Calculated properties

Within r²SCAN, AuPd$_{2}$Ta [I4/mmm] is found to have a unit cell volume of 126.3 Å³ and a number of formula units Z of 2.
MnScP [Pnma] was studied in r²SCAN, where its volume of the conventional unit cell equals 183.8 Å³, its number of atoms in the cell equals 12 and its volume per atom equals 15.32 Å³.
C$_{10}$H$_{9}$BrN$_{2}$O [P-1] was studied in rVV10, where its unit cell volume (Z = 2) equals 462.7 Å³.
Within r²SCAN, Ti$_{3}$Pb$_{2}$O$_{8}$ [R-3m] is found to have a volume of the unit cell (hexagonal axes, Z = 3) of 565.9 Å³.